DFT results

Task: estimate the LDA result for orthorhombic MgCd3SeTeS2 [Amm2].
Answer: harmonic mean of the directional hole effective masses 0.285 m₀, G<sub>VRH</sub> 16.34 GPa, isotropic Young's modulus in the Voigt–Reuss–Hill (VRH) scheme 44.70 GPa, max. Γ phonon freq. (computed cell) 350.1 cm⁻¹, mixing energy relative to MgCd<sub>3</sub>SeTe<sub>3</sub> and MgCd<sub>3</sub>SeS<sub>3</sub> in the Amm2 structure 29.11 meV per atom and Poisson's ratio ν<sub>H</sub> in the Hill approximation 0.368

Q: What does r²SCAN give for La<sub>2</sub>RhIn [No. 63]?
A: The calculated energy gap is 0.00 eV.

Task: estimate the r²SCAN+U result for CoV<sub>3</sub>(PO<sub>4</sub>)<sub>4</sub> [No. 1].
Answer: ΔE<sub>hull</sub> 46 meV per atom and ρ 3.60 g cm⁻³

Q: What does HSE06 with spin–orbit coupling give for BaAg<sub>2</sub>GeSe<sub>3</sub>S [No. 1]?
A: The thermopower S (undoped, best-conducting direction, 600 K) is -18 μV/K, the thermopower S (undoped, best-conducting direction, 900 K) is -22 μV/K, the intrinsic Seebeck coefficient along the second most conductive axis at 600 K is 73 μV/K, the intrinsic Seebeck coefficient along the second most conductive axis at 900 K is 57 μV/K, the Seebeck coefficient α without doping (third most conductive axis, T = 600 K) is -292 μV/K and the Seebeck coefficient α without doping (third most conductive axis, T = 900 K) is -206 μV/K.

Task: estimate the r²SCAN+rVV10 result for BiPt<sub>2</sub>Te<sub>3</sub> [No. 164].
Answer: d<sub>NN</sub>(Pt–Te) 2.66 Å and d<sub>NN</sub>(Bi–Pt) 2.82 Å

Task: estimate the r²SCAN result for La<sub>4</sub>Cu<sub>4</sub>O<sub>4</sub>Se<sub>3</sub>S [No. 99].
Answer: average on-site harmonic force constant for lanthanum 182 N/m, average on-site harmonic force constant for copper 37 N/m, average on-site harmonic force constant for oxygen 141 N/m, average on-site harmonic force constant for selenium 97 N/m and average on-site harmonic force constant for sulfur 98 N/m

Q: What does r²SCAN+U shifted to the HSE06 gap give for NiMn<sub>3</sub>Cl<sub>8</sub> [No. 21]?
A: The n<sub>∞</sub> is 1.81, the ion-clamped dielectric constant is 3.28, the real part of the complex refractive index at 589 nm is 1.84, the long-wavelength birefringence is 0.020, the refractive-index anisotropy at 589 nm is 0.022 and the Abbe number V<sub>d</sub> is 36.

Task: estimate the r²SCAN result for MoCo<sub>3</sub>Ni<sub>3</sub> [No. 11] (remark: the magnetic order is undecided).
Answer: net spin moment 0.78 μB/atom